{"compound": "Ca5CuO6", "space_group": "C2/m", "method": "r2SCAN+U", "mean spins with what they induce (Cu) [μB]": 1}
{"compound": "SrCd3(CO3)4", "space_group": "R32", "method": "r2SCAN", "distance to the next valence band [eV]": 0.19}
{"compound": "SnGe2Se3", "space_group": "P3m1", "method": "r2SCAN+rVV10", "hole mass (in the ab plane) [m_e]": 0.23, "hole mass (along c) [m_e]": 0.40}
{"compound": "α-beryllium iodide", "system": "vacant beryllium site (Va_{Be})", "method": "r2SCAN+rVV10 with HSE06 band edges", "transition level above valence band (+1/0) [eV]": 0.32, "transition level below conduction band (+1/0) [eV]": 4.46, "transition level above valence band (0/-1) [eV]": 1.22, "transition level below conduction band (0/-1) [eV]": 3.55, "transition level above valence band (-1/-2) [eV]": 2.30, "transition level below conduction band (-1/-2) [eV]": 2.48}